Computed values

33R-SiC / r2SCAN / slope of E_g versus pressure 0.3 meV/GPa / theoretical band-gap deformation potential dE_g/d ln V -0.07 eV / theoretical derivative of the smallest direct gap with respect to ln V -0.39 eV / bulk modulus under hydrostatic loading 228 GPa [observed: SiC (3C, F-43m): pressure slope of the gap -3.4 meV/GPa (reanalysed experimental data, absorption edge); SiC (cubic, F-43m): bulk modulus 210 GPa (293 K, polycrystal average from single-crystal data)]
Al(100) [Fm-3m]/K2HgO2(110) [I4/mmm] stack / r2SCAN+rVV10 (remark: this method failed a lab check: work of separation) / W_sep 1.53 J m⁻²
cadmoindite (CdIn2S4) / Boltzmann equation in r2SCAN+rVV10 / fraction of the phonon thermal conductivity carried by interband tunneling at 300 K (r2SCAN BTE) 6.77 % / κ_L anisotropy (max/min) at 300 K from the r²SCAN phonon BTE 1.00 / minimum over directions of the lattice thermal conductivity κ_l at 300 K from r2SCAN Boltzmann transport 6.14 W/(m·K) / mean phonon Γ/ω at 300 K (r2SCAN BTE) 2.24 % / average κ_lat (r2SCAN+vdW, 300 K) 6.14 W/(m·K)
Cu3CoCr8Se16 (space group P-4m2) / r2SCAN / 4p-projected electron count per Se site in the occupied bands 4.6 / centroid of the occupied Se 4p PDOS (E_F = 0) -3.03 eV
spinel ZnGa2O4 (space group Fd-3m), at 1.5 GPa / r2SCAN / mean κ_lat (T = 300 K) 27.11 W/(m·K) / mean κ_lat of the monoisotopic crystal at T = 300 K 27.60 W/(m·K) [observed: ZnGa2O4 (spinel, Fd-3m) at ambient pressure: thermal conductivity 22.1 W/(m K) (single crystal, 298 K)]
rhombohedral Mg1 Se2 Zn1 (space group R3m), -2.4% biaxial strain in the (0001) plane / evGW0@r2SCAN / theoretical minimum direct band gap 3.406 eV
hexagonal Pa1 Zr2 (space group P-6m2) / r2SCAN+rVV10 / largest atomic magnetic moment 0.43 μ_B / saturation magnetisation μ_0M_s 0.13 T / absolute spin polarisation at the Fermi level 4 % / FM stabilisation energy against the most favourable competing order 5 meV per magnetic atom
trigonal Na1 Nb3 O18 Sr1 Te3 (space group P-3m1) / r2SCAN / bulk modulus B_0 105 GPa
Mg2ZnP2 (space group P3m1), Eu on Zn's site / r2SCAN with HSE06 band edges / zero-phonon line for electron capture in charge state +1 1.14 eV / Franck–Condon shift for electron capture at charge +1 0.15 eV / luminescence band maximum for radiative capture of an electron by the defect with charge +1 0.99 eV / 300 K emission peak width (FWHM) for capture of a CBM electron by the +1 charge state 0.21 eV
tetragonal Al1 Mg1 Zn2 (space group P4/mmm) / r2SCAN / ħω_p (intraband, unscreened) 9.65 eV / lowest principal unscreened plasma frequency 9.34 eV / energy of the lowest-lying plasmon 13.07 eV / negative of the ratio of the real to the imaginary part of the permittivity at 633 nm 1.1 / solar absorptivity of the opaque material 14 % / visible light transmittance of a 10 nm film 11 %
GeRuTe (space group P21/c), at 600 K / r2SCAN / intragranular κ_lat along the a axis (grain size 100 nm) 4.0 W/(m·K) / phonon thermal conductivity in the b direction inside one 100 nm grain 5.6 W/(m·K) / lattice thermal conductivity κ_L of an individual 100 nm crystallite along the c axis 4.6 W/(m·K)
MnOsSb2O6 (space group P21/c) / r2SCAN+U / hole effective density of states (Nv) at 300 K 6.6e+19 cm⁻³ / energy separation to the next valence band of the same spin 0.00 eV / depth of the opposite-spin valence-band top below the VBM 0.41 eV
CaF2 (space group P-62m) / r2SCAN / 2p-projected electron count per F site in the occupied bands 5.8 / fluorine 2p band centre (filled states only, valence band top at zero) -1.13 eV
monoclinic As1 Cd1 P1 Sn1 (space group Cc), at 300 K / r2SCAN+rVV10 / frequency below which phonons contribute 50% of κ_L 30 1/cm / frequency below which phonons contribute 90% of κ_L 73 1/cm
orthorhombic Si6 Ta1 V2 (space group C222) / r2SCAN / second-order elastic constant C44 145 GPa / second-order elastic constant C55 145 GPa / second-order elastic constant C66 157 GPa
h-BN (space group P63/mmc), interstitial Zn / HSE06 / (2+/+) double donor level above the valence band 2.33 eV / (2+/+) double donor level below the conduction band 3.19 eV / (+/0) donor level above the valence band 2.93 eV / (+/0) donor level below the conduction band 2.59 eV / (0/-) acceptor level above the valence band 5.37 eV / (0/-) acceptor level below the conduction band 0.15 eV
cubic Ga12 Pd1 Y4 (space group Im-3m) / r2SCAN / electron–phonon mass-enhancement parameter λ 0.31 / percentage of the electron-phonon coupling constant λ from the three lowest branches 13 % / superconducting transition temperature 0.00 K / T_c (anisotropic) 0.00 K / electronic specific heat coefficient γ including electron-phonon enhancement 11 mJ/(K² mol of formula units) / electronic density of states N(E_F) for both spin directions 0.22 per eV per atom
tetragonal Ga3 Ni1 V4 (space group P-4m2) / r2SCAN / largest atomic magnetic moment 1.14 μ_B / saturation magnetisation μ_0M_s 0.00 T / absolute spin polarisation at the Fermi level 0.00 % / FM stabilisation energy against the most favourable competing order -60 meV per magnetic atom
ScHf2Zn (space group I4/mmm) / r2SCAN / interband contribution to ε_2 at 3 eV 12 / interband contribution to ε_2 at 5 eV 8.6
rhombohedral Cu2 Ni1 Y1 (space group R3m) / r2SCAN / unscreened plasma frequency 4.74 eV / root mean square (RMS) electron velocity on the Fermi surface 5.36 ×10⁵ m/s / product of resistivity and mean free path 12.2 ×10⁻¹⁶ Ω m² / smallest principal plasma frequency 3.40 eV / maximum plasma energy ħω_p 5.28 eV / best-axis ρλ 10.1 ×10⁻¹⁶ Ω m²
CoPuO4 (space group Cmmm) / HSE06 / largest magnitude of the magnetisation integrated over one Co-centred atomic sphere 3.01 μ_B / largest magnitude of the magnetisation integrated over one Pu-centred atomic sphere 2.46 μ_B / largest magnitude of the magnetisation integrated over one O-centred atomic sphere 0.26 μ_B
hexagonal Al1 Mg14 Zr1 (space group P-6m2) / r2SCAN / unscreened plasma frequency 4.12 eV / root mean square (RMS) electron velocity on the Fermi surface 6.37 ×10⁵ m/s / product of resistivity and mean free path 20.1 ×10⁻¹⁶ Ω m² / smallest principal plasma frequency 2.91 eV / maximum plasma energy ħω_p 4.60 eV / best-axis ρλ 16.7 ×10⁻¹⁶ Ω m²
tetragonal Mg4 Pt15 Zr1 (space group P4/mmm) / r2SCAN / total DOS at the Fermi energy calculated with SOC 0.85 per eV per atom / cohesive energy with SOC 5.18 eV/atom
interface between crystalline Hf3MoC4 and a-ZrO2, with 2 interfacial O atoms per nm² / r2SCAN (remark: a learned potential made the glass; this method failed its lab check) / effective gate work function φ_m,eff 4.762 eV
orthorhombic Mo3 Ti1 (space group Immm) / r2SCAN / titanium 3d density of states at the Fermi energy per eV per titanium atom 0.75 / molybdenum 4d density of states at the Fermi energy per eV per molybdenum atom 0.44
rhombohedral Fr1 La1 S2 (space group R-3m) / r2SCAN+rVV10 / formation energy per atom -2.15 eV/atom
Al3BC3 (space group P63cm), B on Al's site, site 4b at 1/3 2/3 0.03, in the growth that favours it most / r2SCAN with HSE06 band edges / formation energy at the VBM for charge state +2 2.48 eV / formation energy at the VBM for charge state +1 1.95 eV / formation energy at the VBM for charge state 0 1.67 eV
cubic Ga1 Hg1 Ir2 (space group Fm-3m) / MS-B86bl (remark: doubtful) / DOS near E_F (about ±0.4 eV) 0.415 states/eV per atom
hexagonal Co6 O11 Sr1 (space group P6_3/mmc), at 600 K / r2SCAN+U / cutoff frequency for 50% of the phonon heat transport in 100 nm grains 114 1/cm / cutoff frequency for 90% of the phonon heat transport in 100 nm grains 361 1/cm
tetragonal B2 La2 N2 Rh1 Ru1 (space group P-4m2) / r2SCAN / modulus of rigidity 67.3 GPa / E 179 GPa / Poisson's coefficient ν 0.33 / ρ 7.86 g/cm3 / bulk modulus under hydrostatic loading 175 GPa / universal elastic anisotropy index 0.68
cubic Cl2 Hg3 Se2 (space group I2_13) / r2SCAN+rVV10 / slope of E_g versus pressure -20.5 meV/GPa / theoretical band-gap deformation potential dE_g/d ln V 0.57 eV / theoretical derivative of the smallest direct gap with respect to ln V -0.34 eV / bulk modulus under hydrostatic loading 27.7 GPa
rhombohedral Ag3 Br8 Ir1 (space group R-3m) / r2SCAN+rVV10 / formation energy per atom -0.36 eV/atom